At the r2SCAN level, MnNi9Sb2 in P4/mmm shows an average volume per atom of 12.2 Å^3/atom.

According to r2SCAN, ScIrCoIn in F-43m has an average volume per atom of 15.7 Å^3/atom.

According to PET-OMAD-S (machine-learned potential), Sn3Si2 in Imm2 has an average volume per atom of 28.2 Å^3/atom.

At the r2SCAN level, Zn3Fe2SiS8 in P21 shows an average volume per atom of 20.8 Å^3/atom.

According to BLYP, a neutral W vacancy defect (site 4 of 4) in VW4CN4 in P3m1 (supercell of 40 atoms) has a DOS within ~0.4 eV of E_F of 0.347 states/eV per atom.

At the r²SCAN+rVV10 level, Rb2LiU2S6 in C2/m shows an energy above hull (E_hull) of 17 meV/atom, a crystal binding energy relative to isolated atoms of 4.74 eV/atom, a density of 4.44 g/cm3 and a formation energy with SOC of -1.683 eV/atom.

According to HSE06 with spin–orbit coupling, p-type transport in monazite-type CaSeO4 (remark: The holes are so heavy that they may hop rather than move in bands, which the calculation assumes) has a thermoelectric power at 300 K and a carrier density of 1e+18 cm⁻³ of 763 uV/K, a thermoelectric power at 300 K and a carrier density of 1e+19 cm⁻³ of 565 uV/K, a thermoelectric power at 300 K and a carrier density of 1e+20 cm⁻³ of 367 uV/K and a thermoelectric power at 300 K and a carrier density of 1e+21 cm⁻³ of 174 uV/K.

According to r2SCAN, BaSrCuGeSi2 in Fmmm has an intraband plasma frequency Ω_p of 1.6 eV, a ⟨v_F²⟩^(1/2) of 0.42 ×10⁶ m/s, a density of states at the Fermi level for both spins of 0.14 per eV per atom, an electron-phonon coupling strength of 0.15, a transport electron-phonon coupling constant of 0.16 and a phonon energy at 50% of the integrated transport EPC strength λ_tr of 22 meV.

According to r2SCAN, W6Mo2Cr in Fmmm has an intraband plasma frequency of 6.86 eV, an rms band velocity at the Fermi level of 7.92 ×10⁵ m/s, a λ × ρ_0 of 8.78 ×10⁻¹⁶ Ω m², a ħω_p,min of 6.49 eV, a largest principal plasma frequency of 7.14 eV and a ρ × λ (best axis) of 7.80 ×10⁻¹⁶ Ω m².

According to r²SCAN shifted to the HSE06 gap, Na2AmO2(BO3) in Cmcm has a refractive index in the long-wavelength limit of 1.84, a high-frequency dielectric constant ε_∞ of 3.37, a n at 589 nm of 1.90, an optical anisotropy Δn in the long-wavelength limit of 0.254, an optical anisotropy Δn (589 nm) of 0.253 and a direct absorption edge (α = 1 μm⁻¹) of 2.58 eV.

At the TASK level, VCrN in P-31m (2 + 2 superlattice) shows a DOS within ~0.4 eV of E_F of 0.843 states/eV per atom.

At the r²SCAN+rVV10 level, C10H13NO5Rh in P-1 shows an electron mass in a direction 26° away from the perpendicular to the b–c plane of 3.4 m_0, an effective electron mass m*_e (∥ [1−1−1]) of 12 m_0 and a m_e* at 18° from [01−1] of 20 m_0.

According to r2SCAN, PdPt6Zn2 in C2/m has a product of resistivity and electron mean free path along the least favourable axis of 10.3 ×10⁻¹⁶ Ω m².

At the r²SCAN+rVV10 level, the Ti(10-11)–1L-MoSi2N4 interface shows an unrelaxed separation energy per unit area of 0.936 J/m², a monolayer–substrate separation of 2.208 angstrom, a work function Φ of the contact of 4.157 eV and a vacuum level (VL) shift due to the added sheet of -0.735 eV.

At the r2SCAN level, PdInGa2 in Cmcm shows an elastic stiffness constant C44 of 36.8 GPa, an elastic stiffness constant C55 of 63.5 GPa and an elastic stiffness constant C66 of 20.1 GPa.

According to HSE06, AgMg(SeO3)2 in C2/m has a calculated band gap of 2.11 eV.

According to r2SCAN, SrMgPdAg in R3m has a bulk modulus B of 43 GPa.

At the r2SCAN level, Ca2Cu(PO4)2 in C2/m shows an electron effective mass m* of 11.00 m_0.

At the HSE06 level, ilmenite-type MnGeO3 shows a calculated smallest direct band-gap energy E_g,dir of 3.66 eV.

According to r²SCAN+rVV10, InGaS3 in Cmc21 has an ω_max of 419 cm⁻¹, a highest LO phonon frequency at Γ of 419 cm⁻¹, a mean phonon frequency of 212 cm⁻¹, a Debye temperature from the first moment of the phonon density of states of 406 K, a largest gap in the vibrational density of states (VDOS) of 20 cm⁻¹ and a phonon zero-point energy E_ZP of 39.4 meV/atom.

According to r2SCAN, Sr6PtAu3 in P21/c has a formation energy from the elements of -0.69 eV/atom.

At the r2SCAN level, ThFe2Al10 in Cmcm shows a logarithmic volume derivative of the magnetic moment of 12.2 and a bulk modulus under hydrostatic loading of 100 GPa.

According to r²SCAN+rVV10, glassy 78.7HfO2–14.9TiO2–6.4La2O3 (mol%) (remark: a learned potential made the glass) has a high-frequency relative permittivity (ε_∞) of 4.47 and a static dielectric constant ε_0 of 22.4.

At the HSE06 level, a Zr vacancy defect in Hf3ZrO8 in P1 shows a transition level ε(−2/−4) measured from the VBM of 1.93 eV and a transition level ε(−2/−4) measured down from the CBM of 3.85 eV.

According to PBEsol, PbSn5Te6 in C2/m has a lowest Γ-point phonon frequency excluding acoustic modes (imaginary reported as negative) of 32.63 cm⁻¹.

According to r2SCAN, Sc4HfAu5 in P4/mmm has a formation energy from the elements of -0.77 eV/atom.

At the r2SCAN level, LiSc2MgHg4 in R-3m shows a hyperbolic bandwidth of 0.00 eV and a mean imaginary part of the interband dielectric function from 800 to 2500 nm of 33.

At the r2SCAN level, TiVAg in I4/mmm shows an electric field gradient V_zz at Ti of 0.27 ×10²¹ V/m², an EFG asymmetry (Ti) of 0.00, a size of the Ti NMR quadrupolar coupling C_Q of 1.60 MHz, a Ti NQR frequency ν_NQR (highest line) of 0.342 MHz, an electric field gradient V_zz at V of 3.91 ×10²¹ V/m² and an EFG asymmetry (V) of 0.00.

At the WC level, Au3AlGa2Se6 in C2/m (remark: doubtful: it includes the strain energy of another functional's geometry) shows an excess enthalpy over a mechanical mixture of R-3m AuAlSe2 and R-3m AuGaSe2 of 0.786 meV/atom.

According to r²SCAN+rVV10, C16H13IN2S in P-1 has an average volume per atom of 11.1 Å^3/atom.

According to HISS+SOC, the YMoN3 (001) surface in C2/c (film 5.8 angstroms in thickness) has a calculated band gap of 2.91 eV.

At the r2SCAN level, ScZn2Ge3 in P6/mmm shows a formation energy from the elements of -0.04 eV/atom.